First-principles data

Q: What does PBEsol+DMFT give for intermetallic Ir2CoZn(110) surface (space group P4mm, #99) (7.6 Å thick film)?
A: The electronic specific heat coefficient is 22.920 mJ/(mol K²).

Q: What does PBEsol+DMFT give for TiAuTl2 (space group P4/mmm)?
A: The electronic specific heat coefficient is 7.416 mJ/(mol K²).

Q: What does PBEsol+DMFT give for Mo2Ta2CN (space group P-3m1, #164)?
A: The electronic specific heat coefficient is 10.122 mJ/(mol K²).

Task: estimate the r²SCAN, harmonic, at constant volume result for Si3As4 (space group C2/m).
Answer: lattice specific heat at 298 K in the harmonic approximation (r2SCAN) 151.9 J/(mol K)